Calculated properties

Compound, Space group, System, Functional, Remark, Result
monoclinic HfO₂, P2₁/c, Ca–Ca defect pair (Ca_Hf–Ca_Hf), HSE06, the host may rearrange around Ca_Hf–Ca_Hf(-2), net spin moment at charge -2 0 Bohr magnetons
monoclinic ZrO₂, -, La–Sr defect pair (La_Zr–Sr_Zr), HSE06, -, net spin moment at charge -3 0 Bohr magnetons
4H-SiC, -, F–Mg defect pair (F_C–Mg_Si), HSE06, -, net spin moment at charge +1 0 Bohr magnetons; net spin moment at charge -1 0 Bohr magnetons
zinc-blende GaAs, F-43m, S on As's site next to a vacancy of Ga, HSE06, -, net spin moment at charge -1 1 Bohr magnetons; net spin moment at charge -2 0 Bohr magnetons
Si, -, Al–Ni defect pair (Al_Si–Niᵢ), HSE06, -, net spin moment at charge 0 1 Bohr magnetons; net spin moment at charge -1 0 Bohr magnetons
ZrSiO4, I41/amd, La on Zr's site next to N on O's site, HSE06, La_Zr–N_O(+3) may not be converged; the host may rearrange around La_Zr–N_O(+3), net spin moment at charge +3 1 Bohr magnetons
diamond-cubic Ge, Fd-3m, Ga on Ge's site next to a vacancy of Ge, HSE06, -, net spin moment at charge 0 1 Bohr magnetons; net spin moment at charge -2 1 Bohr magnetons; net spin moment at charge -3 0 Bohr magnetons
alpha-quartz GeO2, P3121, Hf on Ge's site next to Hf on Ge's site, HSE06, -, net spin moment at charge +1 1 Bohr magnetons; net spin moment at charge 0 0 Bohr magnetons